First-principles data

## ReAuP4 (C2/m)
r2SCAN results
cell volume V: 425.5 Å³
number of formula units Z: 4
volume per atom: 17.73 Å³

## MgCd2SSe2 (Imm2)
PBE results
cell volume V: 327.3 Å³
number of formula units Z: 2

## LiNbRhTl (F-43m)
LDA results
cell volume V (Z = 4): 245.8 Å³
volume per atom: 15.36 Å³

## Pt3Au2Ga6Al4 (I4/mmm)
r2SCAN results
cell volume V (Z = 2): 534.6 Å³

## antimony arsenide (SbAs) (Imm2)
r²SCAN+rVV10 results
cell volume V: 102.6 Å³
number of formula units Z: 2

## HfTa3Si2 (Fmm2)
r2SCAN results
cell volume V (Z = 4): 396.2 Å³

## Pb5MgSe3S3 (P4/mmm)
HSE06 results
cell volume V (Z = 1): 323.2 Å³

## CuGeSbTe (R3m)
HSE06 results
cell volume V (hexagonal axes): 328.0 Å³
number of formula units Z: 3

## InGa35N36 (P3m1)
r²SCANh results
cell volume V: 820.1 Å³
number of formula units Z: 1

## CsCl-type thorium monotelluride
r²SCAN+rVV10 results
cell volume V: 56.86 Å³
number of atoms in the cell: 2

## Ta2Bi (P-3m1)
r²SCAN+rVV10 results
cell volume V: 298.6 Å³
number of atoms in the cell: 12
volume per atom: 24.88 Å³

## Zr3TeCl7 (P3m1)
r²SCAN+rVV10 results
cell volume V: 307.0 Å³
number of formula units Z: 1

## CaScAl4 (F-43m)
r2SCAN results
cell volume V (24 atoms): 467.5 Å³
volume per atom: 19.48 Å³

## AlCu3 (Pmm2)
PBEsol results
cell volume V (Z = 1): 48.34 Å³

## MoPd3 (P6_3/mmc)
PBEsol results
cell volume V (Z = 2): 116.6 Å³

## Cs2HgSe (Fm-3m)
PET-MAD-S 1.6 (machine-learned potential) results
cell volume V: 646.3 Å³
number of atoms in the cell: 16

## PrNiO3 (R-3c)
PET-OMat-S (machine-learned potential) results
cell volume V (hexagonal axes): 345.9 Å³
number of atoms in the cell: 30

## SnSi3CGe3 (R3m)
PBEsol results
cell volume V (hexagonal axes): 476.1 Å³
number of formula units Z: 3

## GaAlNAs (Cc)
r2SCAN results
cell volume V: 253.4 Å³
number of atoms in the cell: 16

## RbMgRhCl6 (P312)
PBEsol results
cell volume V: 248.6 Å³
number of atoms in the cell: 9
volume per atom: 27.62 Å³

## In3Ga2AlP6 (P3m1)
PET-OMat-S+D3(BJ) (machine-learned potential) results
cell volume V (12 atoms): 273.9 Å³

## SrCaPb2O6 (P4/mmm)
MACE-MPA-0 (machine-learned potential) results
cell volume V: 154.9 Å³
number of formula units Z: 1

## ZrAuAg (I4mm)
AM05 results
cell volume V: 109.2 Å³
number of atoms in the cell: 6
volume per atom: 18.20 Å³

## Mg4Si3GeN8 (P1)
PBEsol results
cell volume V (16 atoms): 174.8 Å³

## magnesium germanium nitride (MgGeN2) (P3m1)
SevenNet-l3i5 (machine-learned potential) results
cell volume V (Z = 1): 49.23 Å³
volume per atom: 12.31 Å³

## alpha-calcium fluoride
MACE-MPA-0 (machine-learned potential) results
cell volume V (12 atoms): 169.4 Å³
volume per atom: 14.11 Å³

## BaSrLuBiO6 (F-43m)
PBEsol results
cell volume V: 602.6 Å³
number of atoms in the cell: 40
volume per atom: 15.07 Å³

## tricopper silicide (Cu3Si) (Pm-3m)
PBEsol results
cell volume V (Z = 1): 46.64 Å³

## GaB3N3P (Pmm2)
revPBE+D3(BJ) results
cell volume V (Z = 1): 89.81 Å³
volume per atom: 11.23 Å³

## Zn4BeS5 (I-4m2)
r²SCAN+rVV10 results
cell volume V (Z = 2): 366.4 Å³

## ScAgPb (F-43m)
PBEsol results
cell volume V (12 atoms): 278.2 Å³

## Sc4SnC2Se (P-6m2)
PET-MAD-S 1.6 (machine-learned potential) results
cell volume V: 138.5 Å³
number of atoms in the cell: 8